Computed values

At the hybrid DFT (HSE06) level, Mg2SiO4 (I4/mmm) shows a unit-cell volume of 126.7 Å³ and a number of atoms in the cell of 14. At the DFT (r2SCAN) level, the Mg-Sc compound Mg5Sc3 (I4/mmm) shows a unit cell volume of 367.1 Å³ and a number of atoms in the cell of 16. According to hybrid DFT (HSE06), MgZnAgF5 (Cmc21) has a conventional cell volume of 417.1 Å³, a number of formula units Z of 4 and a volume per atom of 13.03 Å³. According to DFT-PBEsol, Ta3SnC4 (Pm) has a volume of the conventional unit cell (8 atoms) of 107.9 Å³. According to r2SCAN+U, the vanadium oxide VO2 (Pnma) has a cell volume V (12 atoms) of 182.4 Å³. At the r2SCAN+rVV10 level, SeO2 (Cccm) shows a unit cell volume (Z = 32) of 1664 Å³ and a volume per atom of 17.33 Å³. At the DFT-PBEsol level, the barium uranium cobalt sulfide Ba2UCoS6 (Fm-3m) shows a unit-cell volume (40 atoms) of 872.8 Å³. According to DFT (LDA), the aluminum nitride AlN (P-6m2) has a unit cell volume (4 atoms) of 44.70 Å³.